| Compound | Space group | Method | Result |
|---|---|---|---|
| triclinic MoSe6V2 | P-1 | rVV10 | conventional cell volume (Z = 2) 379.1 Å³; volume per atom 21.06 Å³ |
| triclinic Hg3Pb2Rb2S8 | P-1 | HSE06 | conventional cell volume (15 atoms) 471.5 Å³ |
| GaB4As2P2Sb | P1 | PBEsol | conventional cell volume 149.7 Å³; number of formula units Z 1 |
| rhombohedral Al12BaO24Se2Sr7 | R3m | HSE06 | conventional cell volume (hexagonal axes) 2445 Å³; number of formula units Z 3; volume per atom 17.72 Å³ |
| vacancy-ordered double perovskite Cl6PtRb2 | - | LDA | conventional cell volume 874.9 Å³; number of atoms in the cell 36; volume per atom 24.30 Å³ |
| cubic BiSb | Fm-3m | PBE | conventional cell volume 261.7 Å³; number of formula units Z 4 |
| orthorhombic C4CsN4Rb3 | Fmm2 | HSE06 | conventional cell volume 1348 Å³; number of formula units Z 4 |
| orthorhombic Ag2Cd4GaInSe8 | Amm2 | PET-OMat-S (machine-learned potential) | conventional cell volume 916.1 Å³; number of formula units Z 2 |